DFT results

With r2SCAN+U, we obtain for CoPO4 (C2221) an a-axis hole mass m_h,a of 2.7 mₑ, a m*_h,∥c of 3.1 mₑ and an effective hole mass parallel to b of 4.5 mₑ.
Calculations on RhGeS (P2₁, #4) with DFT (r2SCAN) yield a hole mass 10° off the bc-plane normal of 0.34 mₑ, an effective hole mass parallel to b of 0.78 mₑ and an effective mass of holes at 10° to the c-axis of 1.1 mₑ.
Calculations on Na₃Cd₂SbO₆ (C2/m, #12) with DFT (r2SCAN) yield an a-axis hole mass m_h,a of 3.4 mₑ, an effective hole mass parallel to b of 3.9 mₑ and a hole effective mass perpendicular to the ab plane of 12 mₑ.
Calculations on FrMo₃O₈ (P3̄m1, #164) with r2SCAN+U yield an effective mass of holes in the a–b plane of 1.9 mₑ.
Calculations on KLiUBr₆ (P3̄1c, #163) with r2SCAN+U yield an effective mass of holes in the a–b plane of 12 mₑ.
Calculations on CsKNbSeS₂ (P1̄, #2) with r2SCAN+rVV10 yield an a-axis hole mass m_h,a of 1.1 mₑ and a m_h* along [011̄] of 18 mₑ.
Calculations on NaTl2AlBr6 (P-3m1) with r2SCAN+rVV10 yield an effective mass of holes in the a–b plane of 1.4 mₑ and a m*_h,∥c of 7.8 mₑ.
Calculations on PrSc3S6 (P21/m) with DFT (r2SCAN) yield a m_h* at 5° from [101̄] of 0.34 mₑ, an effective hole mass parallel to b of 1.1 mₑ and a m_h* at 7° from [101] of 1.6 mₑ.
With r2SCAN+rVV10, we obtain for Nb₃SeIBr₃Cl₃ (P3m1, #156) an effective mass of holes in the a–b plane of 7.7 mₑ and a m*_h,∥c of 8.6 mₑ.
With r2SCAN+U+rVV10, we obtain for CsKMnCl₄ (P2₁/m, #11) an effective hole mass parallel to b of 0.70 mₑ and an a-axis hole mass m_h,a of 20 mₑ.
With DFT (r2SCAN), we obtain for LiMgAlF₆ (P321, #150) an effective mass of holes in the a–b plane of 27 mₑ and a m*_h,∥c of 14 mₑ.
With r2SCAN+rVV10, we obtain for ReH₆Cl₁₂ (P1̄, #2) a hole effective mass at 2 degrees from the crystallographic a direction of 2.4 mₑ and an effective mass of holes at 8° to the c-axis of 4.5 mₑ.